* TiRu3Al2 in Cmmm: GGA-PBEsol V/N 13.5 Å³/atom
* bilayer with MoTeSe on top of ZrSSe: r2SCAN+rVV10 with HSE06 band edges (remark: this method failed a lab check: barrier for holes) band offset VBM(ZrSSe) − VBM(MoTeSe) -0.504 eV
* K4Pd(PO4)2 in C2/m: r²SCAN mean Bader basin volume V_Bader of K 19.9 Å^3, mean Bader basin volume V_Bader of Pd 22.7 Å^3, mean Bader basin volume V_Bader of P 2.9 Å^3, mean Bader basin volume V_Bader of O 17.8 Å^3
* La2NiSn in R3m: GGA-PBEsol density of states within about 0.2 eV of the Fermi energy 0.488 states/eV per atom, mean Fermi speed 3.428 10⁵ m/s
* MgHfCoIr in F-43m: r²SCAN first-neighbor distance r(Hf–Co) 2.72 Å, first-neighbor distance r(Mg–Co) 2.72 Å, first-neighbor distance r(Mg–Ir) 2.72 Å
* CaPdF6 in R-3m: HSE calculated bandgap 4.15 eV
* TlSe-type indium(II) telluride, (101)-oriented surface, terminated by half a plane of In, with Te beneath: r2SCAN+rVV10 mean of the two principal surface stresses (tension positive) 0.2 N/m
* AuZnGe in F-43m: r²SCAN electronic density of states at the Fermi level N(EF) 0.27 per eV per atom